At the MACE-MPA-0 (machine-learned potential) level, Mo12RhPb3 in Fm-3, cubic shows a unit cell volume of 1071 Å³ and a number of formula units Z of 4.
At the SCAN level, TiSiC2 in P3m1, trigonal shows a unit cell volume (Z = 1) of 46.53 Å³.
At the HISS+SOC level, In5As4Sb in R3m, rhombohedral shows a unit cell volume (hexagonal axes) of 873.2 Å³ and a number of formula units Z of 3.
According to r2SCAN-L, BaPdAs in P-6m2 has a unit cell volume (3 atoms) of 79.05 Å³.
According to DFT (r2SCAN), KLiSn in I4/mmm, tetragonal has a unit cell volume (Z = 4) of 394.0 Å³ and a volume per atom of 32.83 Å³.
According to DFT (r2SCAN), Ag2Cu2F5 in Cm has a unit cell volume of 471.6 Å³, a number of atoms in the cell of 36 and a volume per atom of 13.10 Å³.
At the DFT (r2SCAN) level, aluminium antimonide (AlSb) in I-4m2, tetragonal shows a unit cell volume (4 atoms) of 93.05 Å³.
According to DFT (PBE), Sr2CoH5 in I4mm, tetragonal has a unit cell volume of 208.0 Å³, a number of atoms in the cell of 16 and a volume per atom of 13.00 Å³.
At the DFT (r2SCAN) level, Ce2RhN3 in Immm, orthorhombic shows a unit cell volume of 166.4 Å³, a number of atoms in the cell of 12 and a volume per atom of 13.87 Å³.
According to r2SCAN+rVV10, CaRuO4 in Pbcn, orthorhombic has a unit cell volume (Z = 4) of 309.6 Å³.
According to rev-vdW-DF2, YLuRu4Ge2Si2 in Amm2, orthorhombic has a unit cell volume (20 atoms) of 339.1 Å³.
At the DFT (r2SCAN) level, LaCuAl3 in C2/m, monoclinic shows a unit cell volume (Z = 20) of 1966 Å³.
At the BEEF-vdW level, Na2LiTl2Br5 in C2/m, monoclinic shows a unit cell volume of 637.9 Å³ and a number of formula units Z of 2.
At the PBE+U level, Gd3In2Cu5Se8 in Cm shows a unit cell volume (36 atoms) of 835.2 Å³.
According to DFT (r2SCAN), K2BiScO4 in C2/m, monoclinic has a unit cell volume of 247.5 Å³, a number of atoms in the cell of 16 and a volume per atom of 15.47 Å³.
According to MACE-MPA-0 (machine-learned potential), GaBr2I in P63/mmc, hexagonal (remark: doubtful: it relaxed to a cell whose proportions differ from the given one's by over 8%) has a unit cell volume of 386.1 Å³, a number of formula units Z of 2 and a volume per atom of 48.26 Å³.
According to SevenNet-0+D3(BJ) (machine-learned potential), La4S5O in Cm has a unit cell volume (Z = 2) of 500.1 Å³ and a volume per atom of 25.01 Å³.
At the DFT-LDA level, tantalum(IV) telluride (TaTe2) in P63/mmc, hexagonal shows a unit cell volume of 150.4 Å³ and a number of atoms in the cell of 6.
At the r2SCAN+rVV10 level, Cu2AsF in P21 shows a unit cell volume (72 atoms) of 990.7 Å³.
At the DFT (r2SCAN) level, LaPtNAs in P4/nmm, tetragonal shows a unit cell volume of 145.0 Å³, a number of atoms in the cell of 8 and a volume per atom of 18.13 Å³.
At the DFT (PBEsol) level, SnGe7 in P3m1, trigonal shows a unit cell volume of 194.0 Å³, a number of formula units Z of 1 and a volume per atom of 24.25 Å³.
According to DFT (PBE), GaAlN2 in F-43m, cubic has a unit cell volume of 717.0 Å³, a number of formula units Z of 16 and a volume per atom of 11.20 Å³.
At the SevenNet-0 (machine-learned potential) level, LiNbO3-type lithium metatantalate shows a unit cell volume (hexagonal axes, Z = 6) of 326.5 Å³.
According to r2SCAN+rVV10, PtIn2Cl6 in Fm-3m, cubic has a unit cell volume (Z = 4) of 907.6 Å³ and a volume per atom of 25.21 Å³.